DFT results

PBEsol run on D022 Pt3V finished: unit-cell volume = 115.5 Å³, number of formula units Z = 2
BEEF-vdW run on AuBrCs2 (P4/mmm) finished: unit-cell volume = 179.8 Å³, number of formula units Z = 1
PBEsol run on ScAl2N3 (Cmc21) finished: unit-cell volume (24 atoms) = 275.8 Å³, volume per atom = 11.49 Å³
LDA run on Hg3MgSTe3 (R3m) finished: unit-cell volume (hexagonal axes) = 746.6 Å³, number of formula units Z = 3, volume per atom = 31.11 Å³
r2SCAN+SOC run on Zr4AlGe (I422) finished: unit-cell volume (12 atoms) = 245.4 Å³, volume per atom = 20.45 Å³
HSE06+D3 run on PbO2 (P42/nmc) finished: unit-cell volume = 74.94 Å³, number of atoms in the cell = 6
r2SCAN run on Ag2Al2OS3 (Pc) finished: unit-cell volume (Z = 2) = 305.6 Å³
vdW-DF-C09 run on As2Ga5P3 (R3m) finished: unit-cell volume (hexagonal axes) = 651.1 Å³, number of atoms in the cell = 30
PBEsol run on BaHfO6SrZr (Pmmm) finished: unit-cell volume = 142.6 Å³, number of formula units Z = 1
r2SCAN run on N3Ta2Ti (P63/mmc) finished: unit-cell volume (12 atoms) = 123.7 Å³
PBEsol run on AlCoNiTi (P4222) finished: unit-cell volume = 195.8 Å³, number of formula units Z = 4, volume per atom = 12.24 Å³
r2SCAN run on CoLi2Mn (P4/mmm) (remark: doubtful) finished: unit-cell volume (Z = 1) = 55.72 Å³
EAM (force field) run on FeAu5 (Cmmm) finished: unit-cell volume = 191.7 Å³, number of atoms in the cell = 12
r2SCAN run on GaMgNi6 (P4/mmm) finished: unit-cell volume = 91.47 Å³, number of atoms in the cell = 8
PET-OMat-S (machine-learned potential) run on B2Ru (Fddd) finished: unit-cell volume = 215.4 Å³, number of formula units Z = 8
PBEsol run on CaS3Sr2 (P-3m1) finished: unit-cell volume = 150.8 Å³, number of formula units Z = 1
r2SCAN+U run on MnO2 (P42/m) finished: unit-cell volume = 250.0 Å³, number of atoms in the cell = 18, volume per atom = 13.89 Å³
r2SCAN run on EuGeZn (P63/mmc) finished: unit-cell volume = 136.4 Å³, number of atoms in the cell = 6, volume per atom = 22.73 Å³
HSE06 run on Pb2CdF6 (P-62m) finished: unit-cell volume (9 atoms) = 128.5 Å³
PBEsol run on BaNb3O9Sr2 (P-3m1) finished: unit-cell volume = 197.3 Å³, number of atoms in the cell = 15
r2SCAN run on Hf4Cr3C2N5 (R3m) finished: unit-cell volume (hexagonal axes, 42 atoms) = 450.9 Å³
r2SCAN run on Cs3IO4Te (P3m1) finished: unit-cell volume = 308.5 Å³, number of atoms in the cell = 9, volume per atom = 34.28 Å³
HSE06 run on LuP2Ti2Zr (I4mm) finished: unit-cell volume = 204.2 Å³, number of atoms in the cell = 12, volume per atom = 17.02 Å³
r2SCAN+rVV10 run on Ca2La2O2S3 (R-3m) finished: unit-cell volume (hexagonal axes) = 569.4 Å³, number of atoms in the cell = 27
PBEsol run on CaS6Sr (P-4) finished: unit-cell volume = 162.3 Å³, number of atoms in the cell = 8
CHGNet 0.3.0 (machine-learned potential) run on CoCuNiSn2 (P3m1) finished: unit-cell volume (5 atoms) = 80.65 Å³, volume per atom = 16.13 Å³
PBEsol run on Ga3Hf2Tl6Zr (Fmmm) finished: unit-cell volume (Z = 4) = 1016 Å³
PET-OMat-S (machine-learned potential) run on Bi (Fm-3m) finished: unit-cell volume = 124.7 Å³, number of atoms in the cell = 4
r2SCAN+rVV10 run on orthorhombic perovskite O3SnSr (Pnma) finished: unit-cell volume = 263.2 Å³, number of formula units Z = 4
PBEsol run on STeTi (I212121) finished: unit-cell volume = 339.2 Å³, number of atoms in the cell = 12
r2SCAN run on IrSbTe (P213) finished: unit-cell volume (12 atoms) = 268.0 Å³
PBEsol run on AgCl6InK2 (Fm-3m) finished: unit-cell volume = 1081 Å³, number of atoms in the cell = 40, volume per atom = 27.03 Å³